DFT results

* NaGe3P3 (space group Pmc21), temperature: 300: HSE06 lattice thermal conductivity in its best direction at 300 K by the Boltzmann equation in HSE06 8.77 W/(m K), mean lattice thermal conductivity with one isotope of each element at 300 K by the Boltzmann equation in HSE06 3.88 W/(m K), share of the heat-carrying phonons' scattering that is by four-phonon collisions at 300 K by the Boltzmann equation in HSE06 14.5 %, free path beyond which half of the heat is carried at 300 K by the Boltzmann equation in HSE06 25.3 nm, lattice thermal conductivity along a at 300 K by the Boltzmann equation in HSE06 8.77 W/(m K), lattice thermal conductivity along b at 300 K by the Boltzmann equation in HSE06 0.69 W/(m K)
* MgGeN$_2$ (space group I$\bar{4}$2d, tetragonal), temperature: 300: HSE06 lattice thermal conductivity in its best direction at 300 K by the Boltzmann equation in HSE06 72.49 W/(m K), mean lattice thermal conductivity with one isotope of each element at 300 K by the Boltzmann equation in HSE06 76.94 W/(m K), share of the heat-carrying phonons' scattering that is by four-phonon collisions at 300 K by the Boltzmann equation in HSE06 1.8 %, free path beyond which half of the heat is carried at 300 K by the Boltzmann equation in HSE06 198.3 nm, lattice thermal conductivity along a at 300 K by the Boltzmann equation in HSE06 67.03 W/(m K), lattice thermal conductivity along b at 300 K by the Boltzmann equation in HSE06 67.03 W/(m K)
* SnBeAg$_2$Te$_4$ (space group I$\bar{4}$2m, tetragonal), temperature: 300: HSE06 lattice thermal conductivity in its best direction at 300 K by the Boltzmann equation in HSE06 2.55 W/(m K), mean lattice thermal conductivity with one isotope of each element at 300 K by the Boltzmann equation in HSE06 2.32 W/(m K), share of the heat-carrying phonons' scattering that is by four-phonon collisions at 300 K by the Boltzmann equation in HSE06 21.6 %, free path beyond which half of the heat is carried at 300 K by the Boltzmann equation in HSE06 58.9 nm, lattice thermal conductivity along a at 300 K by the Boltzmann equation in HSE06 2.55 W/(m K), lattice thermal conductivity along b at 300 K by the Boltzmann equation in HSE06 2.55 W/(m K)
* ZnSb$_4$O$_9$ (space group P2/c, monoclinic), temperature: 300: HSE06 lattice thermal conductivity in its best direction at 300 K by the Boltzmann equation in HSE06 4.44 W/(m K), mean lattice thermal conductivity with one isotope of each element at 300 K by the Boltzmann equation in HSE06 3.46 W/(m K), share of the heat-carrying phonons' scattering that is by four-phonon collisions at 300 K by the Boltzmann equation in HSE06 8.2 %, free path beyond which half of the heat is carried at 300 K by the Boltzmann equation in HSE06 47.9 nm, lattice thermal conductivity along a at 300 K by the Boltzmann equation in HSE06 2.97 W/(m K), lattice thermal conductivity along b at 300 K by the Boltzmann equation in HSE06 3.24 W/(m K)
* hexagonal La2O3 (space group P-3m1), temperature: 300: HSE06 lattice thermal conductivity in its best direction at 300 K by the Boltzmann equation in HSE06 3.36 W/(m K), mean lattice thermal conductivity with one isotope of each element at 300 K by the Boltzmann equation in HSE06 3.27 W/(m K), share of the heat-carrying phonons' scattering that is by four-phonon collisions at 300 K by the Boltzmann equation in HSE06 20.1 %, free path beyond which half of the heat is carried at 300 K by the Boltzmann equation in HSE06 7.8 nm, lattice thermal conductivity along a at 300 K by the Boltzmann equation in HSE06 3.36 W/(m K), lattice thermal conductivity along b at 300 K by the Boltzmann equation in HSE06 3.36 W/(m K)
* CuGeAsTe (space group R3m, rhombohedral), temperature: 300: HSE06 (remark: without scattering by electrons; metallic, and in good metals electrons carry most of the heat; the lattice part leaves out scattering by electrons, so may be too high) lattice thermal conductivity in its best direction at 300 K by the Boltzmann equation in HSE06 12.88 W/(m K), mean lattice thermal conductivity with one isotope of each element at 300 K by the Boltzmann equation in HSE06 12.46 W/(m K), lattice thermal conductivity along a at 300 K by the Boltzmann equation in HSE06 12.88 W/(m K), lattice thermal conductivity along b at 300 K by the Boltzmann equation in HSE06 12.88 W/(m K), lattice thermal conductivity along c at 300 K by the Boltzmann equation in HSE06 10.61 W/(m K)
* MoO2 (space group Pnma): HSE06 lattice thermal conductivity in its best direction at 300 K by the Boltzmann equation in HSE06 27.35 W/(m K)
* CaGeB$_2$O$_6$ (space group R$\bar{3}$, rhombohedral): HSE06 lattice thermal conductivity in its best direction at 300 K by the Boltzmann equation in HSE06 15.04 W/(m K)